At the r2SCAN meta-GGA level, Ca3Ga2Si4 (C2/m, no. 12) shows a ρλ along the worst axis of 39.7 ×10⁻¹⁶ Ω m².
According to r²SCAN+rVV10, K2NaGaP2 (Ibam, no. 72) has an rms atomic displacement of potassium per Cartesian direction at 298 K of 0.147 Å, an rms atomic displacement of sodium per Cartesian direction at 298 K of 0.128 Å, an rms atomic displacement of gallium per Cartesian direction at 298 K of 0.100 Å and an rms atomic displacement of phosphorus per Cartesian direction at 298 K of 0.106 Å.
At the r²SCAN+U+rVV10 level, MoO(PO4) (P4/n, no. 85) (evaluated at temperature T = 300 K) shows a median mean free path of heat carriers of 43 nm, a median vg (heat carriers) of 3.3 km/s and a median lifetime of heat-carrying phonons of 13 ps.
According to r²SCAN+U, Cr(SeO3)F (P-1) (at 300 K) has a cubic-to-harmonic force ratio in percent at classical thermal displacements of 16, a percent of heat-carrying phonon scattering due to four-phonon processes of 9 and a coherences' conductivity κC as a percentage of total lattice thermal conductivity of 3.
At the r²SCAN+U level, MnGaTaO6 (P4_2nm, no. 102) shows a second-order elastic constant C11 of 307 GPa, a second-order elastic constant C12 of 204 GPa, a second-order elastic constant C13 of 160 GPa, a second-order elastic constant C33 of 480 GPa, a second-order elastic constant C44 of 126 GPa and a second-order elastic constant C66 of 218 GPa.
At the r2SCAN meta-GGA level, La2Pt2In (P4/mbm) shows a Vzz(La) of -5.16 ×10²¹ V/m², a La NQCC (absolute value) of 25.7 MHz, a highest La NQR frequency of 5.36 MHz, a Vzz(In) of 4.40 ×10²¹ V/m² and an electric field gradient asymmetry η at the indium nucleus of 0.00.
At the HSE06 hybrid DFT level, an O interstitial (O_i) in glassy Sc40O60 (mean across sites) (remark: this method missed its lab check; a learned potential made the glass) shows a vertical defect level above Ev, charge state +1 to 0 of 2.79 eV, a vertical trap depth below the conduction band edge for q = +1 → 0 of 2.69 eV, a vertical defect level above Ev, charge state -1 to -2 of 3.40 eV, a vertical trap depth below the conduction band edge for q = -1 → -2 of 2.08 eV, a vertical defect level above Ev, charge state -2 to -1 of 0.16 eV and a vertical trap depth below the conduction band edge for q = -2 → -1 of 5.36 eV.
According to r2SCAN meta-GGA, strontium hexaaluminate (SrAl12O19) (P6_3/mmc, no. 194) has a nearest-neighbour Al–O distance of 1.75 Å and a nearest-neighbour Sr–O distance of 2.74 Å.